{"formula": "NaOH·2H2O", "sg": "Pmm2", "xc": "r²SCAN+rVV10", "ΔEf [eV/atom]": -1.15}
{"formula": "half-Heusler HfNiSn", "sg": "F-43m", "case": "element: Sn", "xc": "PBEsol, harmonic", "softest optical mode frequency at q = 0 in GGA-PBEsol (negative if unstable) [cm⁻¹]": 173, "highest Γ-point phonon frequency without LO-TO splitting (PBEsol) [cm⁻¹]": 231, "lowest cell-doubling zone-boundary phonon frequency from PBEsol (imaginary frequencies given as negative) [cm⁻¹]": 87, "most negative imaginary-mode wavenumber calculated with the PBEsol functional (0 if none) [cm⁻¹]": 0, "maximum phonon frequency (PBEsol) [cm⁻¹]": 255, "average phonon wavenumber in GGA-PBEsol [cm⁻¹]": 165}
{"formula": "MoLi2O4", "sg": "C2/c", "xc": "r²SCAN", "computed electronic band gap [eV]": 4.75}
{"formula": "AlInScN3", "sg": "P3m1", "xc": "DFT-LDA", "wavenumber of the lowest-lying optical phonon at the Brillouin zone centre (negative if imaginary) [cm⁻¹]": 135.2, "average electronic part of the relative permittivity": 8.077, "directionally averaged long-wavelength refractive index": 2.842, "optical birefringence (extraordinary minus ordinary)": -0.016}
{"formula": "Rh3Ti", "sg": "Pm-3m", "xc": "r²SCAN", "intrinsic resistivity at 300 K [micro-ohm cm]": 12.4}
{"formula": "cubic SrF2", "sg": "Fm-3m", "case": "at 6 GPa", "xc": "DFT-LDA", "wavenumber of the lowest-lying optical phonon at the Brillouin zone centre (negative if imaginary) [cm⁻¹]": 275.3}
{"formula": "RuLaSrBaO6", "sg": "R3", "case": "(0001) plane strained biaxially by -4.5%", "xc": "WC", "highest spin magnetic moment among all atomic sites [μB]": 1.965}
{"formula": "Be2OsC6N6", "sg": "P-3m1", "xc": "r²SCAN", "ε∞": 2.88}